Computed values

formula; symmetry; case; functional; remark; ΔE_f [eV/atom]
Hf2Ti2PdCu; Cmmm; 1 + 1 superlattice; DFT-PBEsol; -; -0.29
CaAg2P; Cm; -; DFT-r2SCAN; -; -0.39
SnTiS2Se2; C2; -; PET-OMAD-S (machine-learned potential); doubtful: it relaxed to a cell whose proportions differ from the given one's by over 8%; -0.59
Sr3Pd4Zn2; C2/m; -; DFT-r2SCAN; -; -0.58
CaGeN2; I-42d; -; DFT-r2SCAN; -; -0.79
Sc2Cr3Ge4; P2_1/c; -; DFT-r2SCAN; -; -0.46
Ti3VRu4; P4/mmm; -; MACE-MPA-0 (machine-learned potential); -; -0.63
Ruddlesden-Popper Rb3Cd2Cl7; -; -; DFT-PBEsol; -; -1.60